{"formula": "HgGeTe", "sg": "P3m1", "case": "holes", "xc": "HSE06 + SOC", "Seebeck coefficient at 300 K (doping 1e+18 per cm³) [μV/K]": -6, "Seebeck coefficient at 300 K (doping 1e+19 per cm³) [μV/K]": -6, "Seebeck coefficient at 300 K (doping 1e+20 per cm³) [μV/K]": -6, "Seebeck coefficient at 300 K (doping 1e+21 per cm³) [μV/K]": -5}
{"formula": "Sn3GeSe8", "sg": "P-3m1", "xc": "r2SCAN+rVV10", "calculated band gap [eV]": 0.52}
{"formula": "monolayer BiOCl on Co(0001)", "xc": "r2SCAN+rVV10", "unrelaxed work of separation [J/m²]": 0.489, "spacing [Å]": 2.551, "work function of the contact [eV]": 5.102, "change of vacuum level on adding the sheet [eV]": -0.773}
{"formula": "C2Cl4S2", "sg": "P21/c", "case": "at 1.5 GPa", "xc": "HSE06+D3(BJ)", "calculated smallest direct gap [eV]": 4.208}